First-principles data

r2SCAN+rVV10 predicts that tetragonal Cd₄CoPo₅ (I4̄) has an electron effective mass of 0.09 mₑ.
DFT (PBEsol) gives monoclinic MgLi₂GeS₂Se₂ (C2) (remark: doubtful) an electron effective mass of 0.29 mₑ.
r2SCAN+rVV10 gives P15H (P-1) an electron effective mass of 0.80 mₑ.
r2SCAN meta-GGA predicts that AgZnPSO3 (P1) has an electron effective mass of 0.36 mₑ.
r2SCAN meta-GGA predicts that tetragonal Ga₂SbS₄ (P4/nnc) has an electron effective mass of 2.90 mₑ.
r2SCAN+U predicts that CsFe(SO4)2 (P-3m1) has an electron effective mass of 3.70 mₑ.
r2SCAN+rVV10 predicts that triclinic NbPCl₁₀ (P1̄) has an electron effective mass of 3.60 mₑ.
r2SCAN+rVV10 predicts that orthorhombic K₃AsSe₄ (Pnma) has an electron effective mass of 0.77 mₑ.
r2SCAN+rVV10 gives orthorhombic AuYBaTe₃ (Pnma) an electron effective mass of 0.70 mₑ.
r2SCAN meta-GGA gives Ac2HfN2S2 (I4/mmm) (+3% uniaxial strain along [001]) an electron effective mass of 0.42 mₑ.
r2SCAN meta-GGA gives monoclinic RuInO₄ (P2/c) an electron effective mass of 2.90 mₑ.
DFT-LDA gives orthorhombic Ti₃SrBa₂O₉ (Amm2) an electron effective mass of 0.65 mₑ.